BaErFe4O7 (C2) by r²SCAN+U → distance to the next valence band of its spin 0.09 eV
PdNb4S8 (P63/mmc) by r2SCAN → bulk modulus 81 GPa
C4H14N2O11S2U (C2/c) by r2SCAN → r2SCAN gap without the coupling 2.56 eV
Y2IrPd3Ga4 (P-4m2) by r2SCAN (remark: metallic, and in good metals electrons carry most of the heat) → bulk over shear modulus 4.47, longitudinal sound speed 4.33 km/s, transverse sound speed 1.80 km/s, mean sound speed 2.03 km/s, Debye temperature 231 K, minimum lattice thermal conductivity 0.64 W/(m K)
Ca6SnO8 (Fm-3m) by r2SCAN → formation energy -3.0 eV per atom
GaAl4N5 (I4/m) by PBEsol → lowest optical phonon at the zone centre (negative if imaginary) 236.2 cm⁻¹, mean electronic relative permittivity 5.612, mean lattice thermal conductivity at 300 K 28.11 W/(m K), lattice thermal conductivity across the c axis at 300 K 28.38 W/(m K), lattice thermal conductivity along the c axis at 300 K 27.56 W/(m K), mean lattice thermal conductivity at 300 K with a single isotope of each element 28.28 W/(m K)
RbCsI2O6 (Pm) by PBEsol (remark: without LO-TO splitting) → highest zone-center phonon frequency 765 cm⁻¹
LaGaGe (P3m1) by r2SCAN → mean Bader basin volume (La) 23.7 Å³, mean Bader basin volume (Ga) 21.3 Å³, mean Bader basin volume (Ge) 26.1 Å³
K2SnGeCl6 (R3) by r²SCAN+rVV10 → volume 31 Å³ per atom
bismuth magnesium titanate (P21/c) by HSE06 (remark: without LO-TO splitting) → highest zone-center phonon frequency 677 cm⁻¹
GdCuO2 (R-3m) by r2SCAN → elastic constant C33 262.9 GPa, elastic constant C44 10.63 GPa, largest spin moment on one atom 6.741 μB, Poisson's ratio (Hill average) 0.387
CaLa2Mg9 (R-3m) by r2SCAN → field gradient Vzz (Ca) 0.32 ×10²¹ V/m², field gradient's asymmetry (Ca) 0.00, quadrupole coupling size (Ca) 0.313 MHz, highest NQR line (Ca) 0.067 MHz, field gradient Vzz (La) -5.62 ×10²¹ V/m², field gradient's asymmetry (La) 0.00